[diffusion Monte Carlo on cohesion (with LDA's fixed nodes)] ClCs2N3 (space group P4/mbm): DMC cohesive energy = 3.67 eV atom⁻¹
[diffusion Monte Carlo on cohesion (with LDA's fixed nodes)] AlBBaF2O3 (space group P63/m): DMC cohesive energy = 6.25 eV atom⁻¹
[diffusion Monte Carlo on cohesion (with LDA's fixed nodes)] BrNaO3 (space group R3c): DMC cohesive energy = 2.64 eV atom⁻¹
[diffusion Monte Carlo on cohesion (with LDA's fixed nodes)] ZrNF (space group P21/c): DMC cohesive energy = 6.732 eV atom⁻¹